Task: estimate the r2SCAN+rVV10 result for Cs2MgSnS4 (space group I-42m).
Answer: formation energy from the elements -1.3 eV/atom

Task: estimate the r²SCAN result for a pair made of nitrogen at the oxygen position and nitrogen at the oxygen position in hexagonal lanthanum(III) oxide (remark: the host may rearrange around N_O–N_O(+8); N_O–N_O(+8) may not be converged; N_O(+4) may not be converged; a level of N_O–N_O may be missing).
Answer: binding energy (positive = bound) for (N(O)–N(O))^{8+} formed from N(O)^{4+} + N(O)^{4+} -1.21 eV

Task: estimate the r²SCAN result for La3InTe2 (space group C2/m).
Answer: theoretical density 6.21 g cm⁻³, energy above the lowest-energy combination of other phases 41 meV atom⁻¹, cohesive energy Ec 4.54 eV/atom and total DOS at the Fermi energy 0.37 per eV per atom

Task: estimate the HSE06+SOC result for holes in Cd4Te3Se (space group R3m).
Answer: Seebeck coefficient at room temperature and a carrier concentration of 1e+18 cm⁻³ 385 μV/K, Seebeck coefficient at room temperature and a carrier concentration of 1e+19 cm⁻³ 197 μV/K, Seebeck coefficient at room temperature and a carrier concentration of 1e+20 cm⁻³ 60 μV/K and Seebeck coefficient at room temperature and a carrier concentration of 1e+21 cm⁻³ 31 μV/K

Task: estimate the r²SCAN result for N10 Sc5 Zr4 (space group C2/m, No. 12).
Answer: elongation of the Wulff shape 1, Wulff shape flatness 1.031, proportion of the equilibrium particle surface occupied by the dominant facet type 34 %, average surface energy γ_avg of the Wulff particle 1.34 J/m^2, nanoparticle formation energy (size 5 nm) -1.845 eV/atom and sphericity (Wulff construction) 0.81

Task: estimate the r2SCAN+rVV10 result for Ga2 Na2 Te3 (space group C2/m, No. 12).
Answer: avg. Bader vol. (Na) 10.5 Å³, avg. Bader vol. (Ga) 19.3 Å³ and avg. Bader vol. (Te) 48.4 Å³

Task: estimate the HSE06 result for the Nb 3d5/2 XPS peak of Nb1 O4 V1 (space group I41md, No. 109).
Answer: binding energy with respect to the top of the valence band 204.43 eV

Q: What does r2SCAN, from the optical spectrum give for La2 O1 Sb1 (space group P4/nmm, No. 129)?
A: The plasma frequency ωp of the free electrons is 3.24 eV.

Task: estimate the r2SCAN+rVV10 result for Ni3Sn4 (001) covered by TiSi2 (001) [Fddd].
Answer: work of separation per unit area 2.57 J/m^2, minimum interfacial distance 2.30 angstrom and ΔΦ (TiSi2 relative to Ni3Sn4) -0.683 eV

Task: estimate the r²SCAN result for N5 O3 Sc8 (space group R-3m, No. 166).
Answer: average net Bader charge per Sc atom 1.80 e, average net Bader charge per O atom -1.53 e and average net Bader charge per N atom -1.96 e

Q: What does r2SCAN+U give for Cu1 Ir1 Mn1 O6 (space group C2/c, No. 15)?
A: The electron effective mass at 23° from [10−1] is 1.0 m0, the b-axis electron effective mass is 3.9 m0 and the electron effective mass at 8° from [101] is 7.4 m0.

Q: What does r²SCAN give for Hf2 Sc1 Zr3 (space group P-62m, No. 189)?
A: The Hf quadrupolar coupling magnitude is 763 MHz, the highest-frequency Hf NQR line is 164 MHz, the Vzz at the Zr nucleus is 5.58 ×10²¹ V/m², the quadrupole asymmetry parameter for zirconium is 0.01, the Zr quadrupolar coupling magnitude is 23.7 MHz and the highest-frequency Zr NQR line is 7.12 MHz.

Q: What does r2SCAN shifted to the HSE06 gap give for Bi3 Nb1 O7 (space group P-1, No. 2)?
A: The direct absorption edge (α = 1 μm⁻¹) is 3.81 eV, the computed E_onset − Eg is 0.30 eV, the direct absorption edge (α = 10 μm⁻¹) is 4.07 eV, the linear absorption coefficient (direct transitions, 589 nm) is 0.00 per μm and the ideal solar cell efficiency η (thickness L = 0.5 μm, direct absorption) is 0.2 %.

Task: estimate the r2SCAN+rVV10 result for As6 Ga2 Sr5 (space group Pbam, No. 55).
Answer: hull distance 4 meV atom⁻¹, cohesive energy Ec 3.76 eV/atom and theoretical density 4.87 g cm⁻³

Q: What does HSE06 give for La1 Mn1 N2 (001) (space group Pmmn, No. 59) (terminated by N over La, from the bulk band edges)?
A: The surface ionisation energy is 3.2 eV.

Task: estimate the r²SCAN result for Co4 Nb1 Ti5 (space group P4/mmm, No. 123).
Answer: stiffness matrix element C11 269 GPa, stiffness matrix element C12 91.5 GPa, stiffness matrix element C13 116 GPa, stiffness matrix element C33 213 GPa, stiffness matrix element C44 84.5 GPa and stiffness matrix element C66 64.8 GPa

Task: estimate the HSE06+SOC result for holes in Ba1 Mg1 Sb2 Sr1 (space group Cmc21, No. 36).
Answer: maximum S²σ/τ at room temperature for abs(S) ≥ 100 μV/K 2.9 ×10¹⁰ W/(m K² s)

Task: estimate the r2SCAN+rVV10 result for Ga1 Pr2 (010) (space group Pnma, No. 62).
Answer: surface energy γ 1.1 J/m^2

Q: What does r2SCAN+U give for C2 Mn1 O6 Rb1 (space group P-1, No. 2)?
A: The effective electron mass in the a direction is 5.9 m0 and the electron effective mass at 30° from [01−1] is 41 m0.

Q: What does rev-vdW-DF2 give for Ca1 In1 Pd1 Pt1 (110) (space group F-43m, No. 216) (7.1 Å thick film)?
A: The mean density of states in a window of roughly ±0.2 eV centred on EF is 0.441 states/eV per atom.

Q: What does r2SCAN+SOC give for n-type carriers in Ba1 Mg1 P2 Sr1 (space group Cmc21, No. 36)?
A: The Seebeck coefficient at 600 K and a carrier concentration of 1e+18 cm⁻³ is -496 μV/K, the Seebeck coefficient at 600 K and a carrier concentration of 1e+19 cm⁻³ is -301 μV/K, the Seebeck coefficient at 600 K and a carrier concentration of 1e+20 cm⁻³ is -129 μV/K and the Seebeck coefficient at 600 K and a carrier concentration of 1e+21 cm⁻³ is -63 μV/K.

Q: What does r²SCAN give for PdAg4Au4 (space group I4/mmm)?
A: The stiffness matrix element C11 is 179 GPa, the stiffness matrix element C12 is 97.8 GPa, the stiffness matrix element C13 is 122 GPa, the stiffness matrix element C33 is 160 GPa, the stiffness matrix element C44 is 54.7 GPa and the stiffness matrix element C66 is 24.3 GPa.

Task: estimate the r2SCAN+U result for MnAs2O6 (space group P-31m) (at 600 K).
Answer: wavenumber below which modes carry 50% of the heat in a polycrystal with 100 nm grains 118 cm⁻¹ and wavenumber below which modes carry 90% of the heat in a polycrystal with 100 nm grains 418 cm⁻¹

Q: What does r2SCAN+SOC give for Fe4Rh3Pt2 (space group C2/m)?
A: The magnetocrystalline anisotropy K is 2.53 MJ/m³, the magnetocrystalline anisotropy (MCA) is 0.49 meV per magnetic atom, the magnetic anisotropy field HK is 4.1 T, the magnetic hardness parameter is 1.15, the upper bound on (BH)_max is 475 kJ/m³ and the magnetization due to electron spin is 1.55 T.

Task: estimate the r2SCAN+rVV10 result for BaMg2Sb2 (0001) covered by Pr (0001) (remark: this method failed a lab check: work of separation).
Answer: work of separation per unit area 1.46 J/m^2

Q: What does r²SCAN give for a pair made of zirconium at the aluminum position and germanium at the aluminum position in alpha-aluminium oxide (remark: some electrons of Ge_Al–Zr_Al(-3) may be the host's own)?
A: The binding energy (positive = bound) for (Ge(Al)–Zr(Al))^{3-} formed from Ge(Al)^{2-} + Zr(Al)^{-} is 1.26 eV.

Task: estimate the r²SCAN result for Mg1 O6 Pd1 Te1 (space group P-31c, No. 163).
Answer: lattice vibrational free energy at 50 K 77 meV atom⁻¹, lattice vibrational free energy at 100 K 76 meV atom⁻¹, lattice vibrational free energy at 200 K 70 meV atom⁻¹, lattice vibrational free energy at 298 K 57 meV atom⁻¹, lattice vibrational free energy at 600 K -16 meV atom⁻¹ and lattice vibrational free energy at 1000 K -166 meV atom⁻¹

Task: estimate the r²SCAN result for Au2 In1 Sc1 (111) (space group Fm-3m, No. 225) (terminated by half a layer of In over Au).
Answer: work function φ 4.5 eV

Q: What does r²SCAN give for Ca1 Pt1 Rh1 Y1 (space group F-43m, No. 216)?
A: The Ca-3d N(EF) per eV per Ca atom is 0.18, the Y-4d N(EF) per eV per Y atom is 0.31, the Rh-4d N(EF) per eV per Rh atom is 0.49 and the Pt-5d N(EF) per eV per Pt atom is 0.18.

Task: estimate the r2SCAN+rVV10 shifted to the HSE06 gap result for HgNp2I6 (space group P-31m).
Answer: refractive index in the long-wavelength limit 2.06, high-frequency dielectric constant 4.25, optical constant n at 589 nm 2.17, static electronic birefringence 0.052, birefringence Δn at 589 nm 0.077 and direct absorption edge (α = 1 μm⁻¹) 2.70 eV

Q: What does HSE06 give for Bi2 Br1 Eu1 O4 (102) (space group P4/mmm, No. 123) (terminated by O over O and Bi, from the bulk band edges)?
A: The E_vac − E_CBM is 4.1 eV.

Q: What does r²SCAN give for Ag1 Mg1 Sc1 Y1 (space group P4mm, No. 99)?
A: The Vzz at the Y nucleus is -0.57 ×10²¹ V/m², the quadrupole asymmetry parameter for yttrium is 0.00, the Vzz at the Sc nucleus is 1.48 ×10²¹ V/m², the quadrupole asymmetry parameter for scandium is 0.00, the Sc quadrupolar coupling magnitude is 7.86 MHz and the highest-frequency Sc NQR line is 1.68 MHz.